{"formula": "Zr3Al5", "sg": "Cmcm, no. 63", "xc": "r2SCAN", "intensity reflection coefficient at 450 nm [%]": 50, "intensity reflection coefficient at 550 nm [%]": 48, "intensity reflection coefficient at 633 nm [%]": 48, "intensity reflection coefficient at 650 nm [%]": 49}
{"formula": "Yb2AlSi2", "sg": "P4/mbm, no. 127", "xc": "r2SCAN", "intensity reflection coefficient at 450 nm [%]": 50, "intensity reflection coefficient at 550 nm [%]": 43, "intensity reflection coefficient at 633 nm [%]": 45, "intensity reflection coefficient at 650 nm [%]": 46}